r2SCAN+rVV10 run on CsMnSe3Sm (Cmcm) finished: m*_DOS (electrons) = 3.2 m_e, 300 K effective density of conduction-band states NC = 1.4e+20 cm⁻³, spacing of the two lowest conduction bands in the spin channel of the CBM = 0.04 eV, effective mass of a hole (m*h) = 3.7 m_e, density-of-states mass md* for holes = 6.5 m_e, Nv at 300 K = 4.1e+20 cm⁻³